Simulation summary

When the francium calcium hydride Fr<sub>3</sub>Ca<sub>2</sub>H<sub>7</sub> in I4/mmm, #139 is calculated with r²SCAN, the average Bader volume per Fr atom is 43.0 Å³, the average Bader volume per Ca atom is 14.7 Å³ and the average Bader volume per H atom is 15.9 Å³. We ran r2SCAN+rVV10 on the calcium indium gallium selenide Ca<sub>2</sub>InGaSe<sub>5</sub> in Cmc2<sub>1</sub>, #36 and found that its average Bader volume per Ca atom is 14.4 Å³, its average Bader volume per In atom is 16.9 Å³, its average Bader volume per Ga atom is 13.6 Å³ and its average Bader volume per Se atom is 32.0 Å³. We ran r2SCAN+rVV10 on the barium aluminum arsenide Ba<sub>4</sub>AlAs<sub>4</sub> in P4<sub>2</sub>/nmc, #137 and found that its average Bader volume per Ba atom is 29.8 Å³, its average Bader volume per Al atom is 7.6 Å³ and its average Bader volume per As atom is 43.6 Å³. When the Ti-V-In compound Ti<sub>2</sub>VIn in P4/mmm, #123 is calculated with r²SCAN, the average Bader volume per Ti atom is 13.6 Å³, the average Bader volume per V atom is 17.2 Å³ and the average Bader volume per In atom is 25.2 Å³. We ran r2SCAN+rVV10 on Ru(NH<sub>3</sub>)<sub>4</sub>(HSO<sub>3</sub>)<sub>2</sub> in P2<sub>1</sub>/c, #14 and found that its average Bader volume per Ru atom is 13.7 Å³, its average Bader volume per O atom is 15.8 Å³, its average Bader volume per N atom is 13.5 Å³, its average Bader volume per H atom is 3.0 Å³ and its average Bader volume per S atom is 7.8 Å³. We ran r²SCAN on La2HfFe9 in R-3m and found that its average Bader volume per La atom is 20.5 Å³, its average Bader volume per Hf atom is 15.8 Å³ and its average Bader volume per Fe atom is 14.7 Å³. When the Hf-Fe-Sn compound HfFeSn in Cmcm, #63 is calculated with r²SCAN, the average Bader volume per Hf atom is 16.2 Å³, the average Bader volume per Fe atom is 14.5 Å³ and the average Bader volume per Sn atom is 23.1 Å³. We ran r²SCAN on Y4CO3 in P2/c and found that its average Bader volume per Y atom is 13.9 Å³, its average Bader volume per C atom is 18.3 Å³ and its average Bader volume per O atom is 14.0 Å³.